## P63mc BeO(11-20) on P-6m2 WC(10-10)
r²SCAN+rVV10 results
remark: this method missed its lab check
out-of-plane electronic dielectric constant of the film: 2.95